Task: estimate the DFT-PBEsol result for β-silver iodide.
Answer: cell volume 134.0 Å³ and number of atoms in the cell 4

Q: What does DFT-r2SCAN give for potassium silver gallium sulfide (KAgGa₂S₄) in I-42m, no. 121?
A: The cell volume is 380.9 Å³ and the number of atoms in the cell is 16.

Task: estimate the r2SCAN+rVV10 result for HSeF in P1.
Answer: cell volume 91.08 Å³ and number of atoms in the cell 6

Q: What does MACE-MPA-0 (machine-learned potential) give for yttrium scandium aluminum nitride (YSc₂AlN₄) in Pmm2, no. 25?
A: The cell volume is 94.66 Å³ and the number of formula units Z is 1.